We ran r²SCAN+U on Sr2MnMoO6 (space group P21/c) and found that its maximum spin polarization of the current over all directions is 0.0 %, its maximum altermagnetic splitting ΔE_max is 0.00 eV, its avg. altermagnetic splitting ΔE_avg is 0.000 eV and its E(lowest non-altermagnetic order) − E(lowest altermagnetic order) is -3.4 meV per magnetic atom. When WCl4 (space group P21/c) is calculated with r²SCAN+U+rVV10, the maximum spin polarization of the current over all directions is 0.0 %, the maximum altermagnetic splitting ΔE_max is 0.00 eV, the avg. altermagnetic splitting ΔE_avg is 0.000 eV and the E(lowest non-altermagnetic order) − E(lowest altermagnetic order) is -17.4 meV per magnetic atom. We ran r²SCAN+U on CoMoO(PO4) (space group Pnnm) and found that its maximum spin polarization of the current over all directions is 0.0 %, its maximum altermagnetic splitting ΔE_max is 0.00 eV, its avg. altermagnetic splitting ΔE_avg is 0.000 eV and its E(lowest non-altermagnetic order) − E(lowest altermagnetic order) is -162.6 meV per magnetic atom. We ran r²SCAN+U+rVV10 on Na2CoCl4 (space group Pnma) and found that its maximum spin polarization of the current over all directions is 0.0 %, its maximum altermagnetic splitting ΔE_max is 0.00 eV, its avg. altermagnetic splitting ΔE_avg is 0.000 eV and its E(lowest non-altermagnetic order) − E(lowest altermagnetic order) is -0.5 meV per magnetic atom. We ran r²SCAN+U on VOF (space group Pmn21) and found that its maximum spin polarization of the current over all directions is 0.0 %, its maximum altermagnetic splitting ΔE_max is 0.00 eV, its avg. altermagnetic splitting ΔE_avg is 0.000 eV and its E(lowest non-altermagnetic order) − E(lowest altermagnetic order) is -103.9 meV per magnetic atom.